First-principles data

When CaAg3 (R-3m) is calculated with DFT (r2SCAN), the intensity reflection coefficient at 450 nm is 74 %, the intensity reflection coefficient at 550 nm is 83 %, the intensity reflection coefficient at 633 nm is 86 % and the intensity reflection coefficient at 650 nm is 86 %.
We ran DFT (r2SCAN) on tetragonal Pt2AgIn (P4/mmm) and found that its C_abs/V of a small sphere in water (400–700 nm) is 17 μm²/μm³ and its C_abs/V of a small sphere in water (700–1350 nm) is 4.3 μm²/μm³.
We ran r2SCAN+U+rVV10 on monoclinic ordered Zr0.5Ti0.5Br2 (Cm) and found that its mean atomic volume is 26 A^3/atom.
We ran r2SCAN+rVV10 with HSE06 band edges on cubic YPt2(100)/orthorhombic Bi2SiO5(100) (remark: this method failed a lab check: a barrier's change between two metals on one substrate) and found that its φBp is 2.68 eV.
When hexagonal LaRh3Sn2 (P6/mmm) is calculated with DFT (r2SCAN), the mean net atomic charge of La from Bader analysis is 1.63 e, the mean net atomic charge of Rh from Bader analysis is -0.78 e and the mean net atomic charge of Sn from Bader analysis is 0.36 e.
We ran DFT (r2SCAN) on monoclinic Hf2Mn4Ga3C3 (C2/c) and found that its modulus of the Mn atomic spin moment with SO coupling is 2.40 μ_B and its total spin moment (SOC included) is 0.07 μB per formula unit.
When V_Sr in orthorhombic SrZrO3 (Pnma) (at the allowed chemical potentials that minimize its formation energy) is calculated with r2SCAN with HSE06 band edges (remark: further charges may be stable), the energy of formation for net charge +2 with the electron chemical potential at the VBM is 2.67 eV, the energy of formation for net charge +1 with the electron chemical potential at the VBM is 3.73 eV, the energy of formation for net charge 0 with the electron chemical potential at the VBM is 4.32 eV, the energy of formation for net charge -1 with the electron chemical potential at the VBM is 4.86 eV and the energy of formation for net charge -2 with the electron chemical potential at the VBM is 5.88 eV.
When NiPtCu12 (P-1) is calculated with EAM (force field), the mean atomic volume is 12 A^3/atom.